orthorhombic DyMnO3 | r²SCAN+U | CBM effective mass 1.50 m_0
Sc8C3O [R-3m, No. 166] | r2SCAN | n(Sc 3d) per atom summed over filled states 1.7 | centre of gravity of the occupied Sc 3d states with respect to the Fermi energy -1.94 eV | n(C 2p) per atom summed over filled states 3.5 | centre of gravity of the occupied C 2p states with respect to the Fermi energy -2.61 eV | n(O 2p) per atom summed over filled states 5.0 | centre of gravity of the occupied O 2p states with respect to the Fermi energy -6.28 eV